Simulation summary

formula, symmetry, functional, result
Bi2NiAlO6, "R3, No. 146", r²SCAN+U, constant-volume heat capacity at 50 K 35 J/(mol K); constant-volume heat capacity at 100 K 83 J/(mol K); constant-volume heat capacity at 200 K 161 J/(mol K); constant-volume heat capacity at 298 K 200 J/(mol K); constant-volume heat capacity at 600 K 235 J/(mol K); constant-volume heat capacity at 1000 K 244 J/(mol K)
La8O8Te3Se, "P4/mmm, No. 123", r2SCAN, constant-volume heat capacity at 50 K 148 J/(mol K); constant-volume heat capacity at 100 K 272 J/(mol K); constant-volume heat capacity at 200 K 394 J/(mol K); constant-volume heat capacity at 298 K 444 J/(mol K); constant-volume heat capacity at 600 K 484 J/(mol K); constant-volume heat capacity at 1000 K 494 J/(mol K)
Mg2CoPd9, "P4/mmm, No. 123", r2SCAN, E above hull 26 meV atom⁻¹; cohesive energy 4.06 eV per atom; DOS(E_F) 0.91 per eV per atom; bare electronic specific heat coefficient γ 25.7 mJ/(mol K²); theoretical density 9.92 g/cm³
AuSn4 with Pt on 1 of 4 Au sites and Pb on 8 of 16 Sn sites, -, r2SCAN, relative volume change upon formation from the pure elements 0.887 %; ΔH_f -0.111 eV/atom; signed distance to the convex hull of competing phases (negative if stable) 0.045 eV/atom